Simulation summary

At the PBEsol level, a neutral Pt vacancy (10-fold site) in MoPt2Si3 in Pmc21 (24-atom cell, from the pure elements) shows a defect formation energy of 2.48 eV.

At the r2SCAN level, As2 S1 Sc3 in Immm shows an elastic stiffness C11 of 179 GPa, an elastic stiffness C12 of 34.2 GPa, an elastic stiffness C13 of 71.6 GPa, an elastic stiffness C22 of 222 GPa, an elastic stiffness C23 of 33.5 GPa and an elastic stiffness C33 of 179 GPa.

According to r²SCAN with spin–orbit coupling, Ni1 Si64 in P-43m (remark: The undoped crystal's own electrons and holes change the coefficient by 10 μV/K or more up to 10¹⁸ per cm³ at 600 K and up to 10¹⁹ at 900 K, and the second set's often at heavier doping and lower temperature too. Those values, of which some even have their sign reversed, hang on the gap, and on giving electrons and holes the same relaxation time. HSE06 gives these bands a gap of 0.98 eV) has an intrinsic Seebeck coefficient at 300 K of 1 uV/K, an intrinsic Seebeck coefficient at 600 K of -20 uV/K and an intrinsic Seebeck coefficient at 900 K of -66 uV/K.

At the r²SCAN+rVV10 level, Si0.95Mg0.05O1.517N0.289 glass (remark: a learned potential made the glass; the cells have voids) shows a mean Born charge of Mg of 2.00 e, a mean Born charge of N of -1.97 e, a mean Born charge of O of -1.68 e and a mean Born charge of Si of 3.17 e.

At the r2SCAN level, CaPd4Ga2 in P42/mnm shows a plasma frequency of 4.52 eV, an rms Fermi velocity ⟨v_F²⟩^(1/2) of 5.98 ×10⁵ m/s, a λ × ρ_0 of 15.5 ×10⁻¹⁶ Ω m², a min. plasma freq. of 4.13 eV, a largest principal value of ω_p of 5.22 eV and a product of resistivity and electron mean free path along the most favourable axis of 11.6 ×10⁻¹⁶ Ω m².

According to HSEsol+SOC, F4 Zr1 in Fddd (constrained to the PtF4 lattice) has a computed min. direct gap of 7.737 eV.

According to HSE06, Na5 S4 V1 in P21/m has a site magnetic moment (max.) of 1.70 μB, a saturation magnetization of 0.00 T and an energy by which FM order is favored over the best competing order of -1 meV per magnetic atom.

According to HSE06 with spin–orbit coupling, p-type transport in Ag2 K1 S4 Sb1 in I-42m has a S (900 K, doping 1e+18 cm⁻³) of 589 uV/K, a S (900 K, doping 1e+19 cm⁻³) of 393 uV/K, a S (900 K, doping 1e+20 cm⁻³) of 212 uV/K and a S (900 K, doping 1e+21 cm⁻³) of 108 uV/K.